Crystal, Space group, Method, Net magnetic moment [μB/formula unit]
triclinic Be3 Ca2 F12 O4 S1 Sr2, #1, r²SCAN+rVV10, 0.00
FeRuGe, Pnma, DFT (r2SCAN), 3.2